Computed values

NiHf(BO3)2 (Pnn2) by r²SCAN+U => cell volume 208.0 Å³, number of atoms in the cell 20
RbAlMo2O8 (rubidium aluminum molybdenum oxide) (P-3m1) by HSE => volume of the conventional unit cell (Z = 1) 207.0 Å³, volume per atom 17.25 Å³
Zr (Pm-3n) by GGA-PBE => unit cell volume (8 atoms) 183.6 Å³
1T-VS2 by r²SCAN+D4 => conventional cell volume 53.19 Å³, number of atoms in the cell 3